Calculated properties

According to r2SCAN+SOC, V2RuRh3 (space group No. 10) has an orbital magnetic moment of vanadium with spins along the b axis of -0.001 Bohr magnetons.
According to PBEsol+DMFT, Ti3Co4Ag (space group No. 156) has a maximum long-time d-shell magnetic moment in the paramagnetic phase of 1.045 Bohr magnetons, a maximum instantaneous local moment of a d shell of 1.688 Bohr magnetons and a quasiparticle mass enhancement of 1.949.
According to r²SCAN, RuSe4 (space group No. 12) has an enthalpy of formation of -0.19 eV per atom.
At the r²SCAN level, Ta2MnRu (space group No. 123) shows a density of states at the Fermi level of 0.67 per eV per atom.
At the r²SCAN level, Y6Fe2Bi (space group No. 71) shows a magnitude of the Y spin magnetic moment with spin-orbit coupling of 0.19 Bohr magnetons and a total spin moment (SOC included) of 1.90 μB per formula unit.
According to DFT (HSE06), Na3Mn2SbO6 (space group No. 12) (start: HSE06) has a HSE06 band gap before the G0W0 quasiparticle correction of 2.73 eV.
According to r2SCAN+SOC, ZrCl (space group No. 166) (remark: The undoped crystal's own electrons and holes change the coefficient by 10 μV/K or more up to 10²⁰ per cm³ at 300 K, up to 10²⁰ at 600 K and up to 10²¹ at 900 K, and the second set's often at heavier doping and lower temperature too. Those values, of which some even have their sign reversed, hang on the overlap, and on giving electrons and holes the same relaxation time. r2SCAN can close a real gap. HSE06 gives these bands no gap) has a σ_aa/τ at zero doping and T = 300 K of 34 ×10¹⁸ per Ω m s, a σ_aa/τ at zero doping and T = 600 K of 39 ×10¹⁸ per Ω m s, a σ_aa/τ at zero doping and T = 900 K of 44 ×10¹⁸ per Ω m s, a σ_c/τ (undoped, 300 K) of 0.67 ×10¹⁸ per Ω m s, a σ_c/τ (undoped, 600 K) of 0.45 ×10¹⁸ per Ω m s and a σ_c/τ (undoped, 900 K) of 0.35 ×10¹⁸ per Ω m s.
At the GGA-PBEsol level, PdInO2 (space group R-3m) shows a softest optical mode frequency at q = 0 (negative if unstable) of 122.2 cm⁻¹.
At the r2SCAN+D3(BJ) level, Bi3InSe6 (space group No. 160) (remark: without LO-TO splitting) shows a highest phonon wavenumber at q = 0 (without LO–TO splitting) of 192 cm⁻¹.
According to GGA-PBEsol, ordered Mg0.25Cd0.75S (space group No. 12) (in the MgCd3Se4 lattice) has a softest optical mode frequency at q = 0 (negative if unstable) of -30.37 cm⁻¹.
According to HISS, the (010) surface of VPd5 (space group Cmmm) (5.7 Å film) has an electronic DOS in a window of about ±0.2 eV centered on the Fermi energy of 0.462 states/eV per atom, a spin polarization near E_F of 18.44 % and a largest atomic spin magnetic moment of 1.969 Bohr magnetons.
According to r2SCAN+SOC, electron transport in FePSe (space group No. 14) (remark: The undoped crystal's own electrons and holes change the coefficient by 10 μV/K or more up to 10¹⁹ per cm³ at 900 K, and the second set's often at heavier doping and lower temperature too. Those values hang on the gap, and on giving electrons and holes the same relaxation time. r2SCAN usually makes a gap too narrow) has a Seebeck coefficient (1e+18 cm⁻³ doping, 600 K) of -841 μV K⁻¹, a Seebeck coefficient (1e+19 cm⁻³ doping, 600 K) of -643 μV K⁻¹, a Seebeck coefficient (1e+20 cm⁻³ doping, 600 K) of -445 μV K⁻¹ and a Seebeck coefficient (1e+21 cm⁻³ doping, 600 K) of -248 μV K⁻¹.
At the r2SCAN+rVV10 level, CsLiPuCl4 (space group No. 11) shows an effective mass of electrons of 29.00 mₑ.
According to GGA-PBEsol, Cr2TiW2N5 (space group No. 156) (biaxially strained by +2% in the (0001) plane) has an a of 2.853 Å, a cell parameter along the c axis of 13.40 Å, a ρ of 10.36 g/cm3, an average nearest-neighbor distance ⟨d_NN⟩ of 2.107 Å, a minimum distance from Ti to its nearest neighbors of 2.134 Å and a longest Ti bond length in the first coordination shell of 2.189 Å.
At the BEEF-vdW level, TaNi3 (space group Fmmm) shows an electronic DOS in a window of about ±0.4 eV centered on the Fermi energy of 0.469 states/eV per atom.
According to r2SCAN+rVV10, against HSE06's band edges, a Mo-for-As substitution (Mo(As)) in AsS2 (space group No. 4) has a defect donor level below the conduction band edge of 1.28 eV, an acceptor level position above E_v of 1.29 eV and a distance of the deepest charge transition level from the closer band edge of 0.78 eV.
According to r2SCAN+SOC, hexagonal Na3Bi (space group No. 194) (remark: The undoped crystal's own electrons and holes change the coefficient by 10 μV/K or more up to 10¹⁹ per cm³ at 300 K, up to 10²⁰ at 600 K and up to 10²⁰ at 900 K, and the second set's often at heavier doping and lower temperature too. Those values, of which some even have their sign reversed, hang on the gap, and on giving electrons and holes the same relaxation time. r2SCAN can close a real gap) has a Seebeck tensor component S_aa at room temperature without doping of -31 μV K⁻¹, a Seebeck tensor component S_aa at 600 K without doping of -36 μV K⁻¹, a Seebeck tensor component S_aa at 900 K without doping of -39 μV K⁻¹, an undoped c-axis Seebeck coefficient at 600 K of -102 μV K⁻¹ and an undoped c-axis Seebeck coefficient at 900 K of -103 μV K⁻¹.
According to r2SCAN+rVV10, Sn3Br5F (space group No. 12) has a F 2p electron count per atom (filled states) of 5.6 and a fluorine 2p band centre (filled states only, valence band top at zero) of -4.71 eV.
At the r²SCAN level, a statistically disordered mixed crystal of YxCa1−xPtGe2 (x = 0.25) (space group No. 71) shows an alloy mixing energy E_mix of -1.9 meV atom⁻¹, a ΔH_mix/[x(1 − x)] of -0.041 eV per shared site, a ρ of 8.32 g/cm3 and a relative volume deviation from Vegard's law of 0.0 %.
According to r2SCAN+rVV10 shifted to the HSE06 gap, Ge2SiF8 (space group No. 12) has a RI at 589 nm (close to the ab-plane normal) of 1.58, a refractive index n along [010] at λ = 589 nm of 1.63 and a refractive index for 589 nm light polarised at an angle of 6° to the a-axis of 1.63.
According to r2SCAN+rVV10 shifted to the HSE06 gap, ZrMo2O8 (space group P-3m1) has a direct absorption edge (α = 1 μm⁻¹) of 4.72 eV, a calculated absorption threshold measured from the band-gap energy of 0.10 eV, a direct absorption edge (α = 10 μm⁻¹) of 5.06 eV, a direct-transition absorption coefficient α(589 nm) of 0.00 per μm and an ideal solar cell efficiency for a 0.5 μm thick absorber with direct absorption only of 0.0 %.
According to GGA-PBEsol, CaMn2P2 (space group No. 139) (biaxially strained by +1% in the (001) plane) has a total magnetic moment per atom of 0.37 Bohr magnetons per atom.
According to SevenNet-0 (machine-learned potential), the neutral Cd vacancy (V(Cd)) (site 1 of 3) in ordered Cd0.5Zn0.5O (space group No. 156) (pure-element reservoirs, 36-atom supercell) has a formation enthalpy of 4.15 eV.
At the PBEsol+DMFT level, TiTaNiGa5 (space group No. 123) shows a maximum long-time d-shell magnetic moment in the paramagnetic phase of 0.290 Bohr magnetons, a maximum instantaneous local moment of a d shell of 1.660 Bohr magnetons and a quasiparticle mass enhancement of 1.422.